Simulation summary

- tetragonal MnGa(001) on tetragonal InGaP$_{2}$(001) [zincblende (100)]: r2SCAN+rVV10 (remark: this method failed a lab check: work of separation) work of separation 2.14 J/m²
- RbCaNpCl$_{6}$ (P$\bar{3}$1c): DFT-HSE06 calculated least direct gap 3.86 eV
- La$_{11}$Mn$_{3}$C$_{18}$ (R$\bar{3}$), (0001)-oriented surface, outermost layer La, subsurface La$_{9}$Mn$_{3}$C$_{18}$, from the bulk band edges: DFT-HSE06 surface ionization energy 2.90 eV
- DyTb<sub>3</sub>Li<sub>4</sub>Te<sub>8</sub> (R-3m): DFT-HSE06 (remark: 4f levels left out) calculated band gap 1.49 eV
- ZnO$_{1-x}$S$_{x}$ (x = 0.031) (F$\bar{4}$3m), random alloy: DFT-r2SCAN mean nearest neighbour distances (Zn–O) 1.97 Å, mean nearest neighbour distances (Zn–S) 2.25 Å
- Ti$_{3}$V$_{3}$C$_{4}$Si$_{2}$ (P3m1): vdW-DF-cx (remark: doubtful: it includes the strain energy of another functional's geometry) formation energy -0.80 eV per atom
- MoO$_{3}$ (R3c), at 300 K: DFT-r2SCAN frequency below which heat is carried (50%) 89 cm-1, frequency below which heat is carried (90%) 288 cm-1
- orthorhombic Ca$_{2}$Ge, Mg$_{\mathrm{Ca}}$, site 4c at 0.15 0.25 0.58, in the growth that favours it most: r2SCAN with HSE06 band edges formation energy with Fermi level at valence band top (charge 0) 0.19 eV, formation energy with Fermi level at valence band top (charge -1) 1.17 eV
- ilmenite-type TlSbO3 (R-3), holes: r2SCAN+SOC Seebeck coefficient at 900 K (doping 1e+18 per cm³) 647 μV/K, Seebeck coefficient at 900 K (doping 1e+19 per cm³) 450 μV/K, Seebeck coefficient at 900 K (doping 1e+20 per cm³) 262 μV/K, Seebeck coefficient at 900 K (doping 1e+21 per cm³) 128 μV/K
- TlTeS (P1): MS1 hole mass (harmonic mean over directions) 0.365 m_e
- Lu$_{2}$Pt (Pnma): DFT-r2SCAN nearest neighbours (Lu–Pt) 2.77 Å
- Ca$_{2}$LaMg (P4mm): DFT-r2SCAN interband ε2 (3 eV) 5.0, interband ε2 (5 eV) 2.7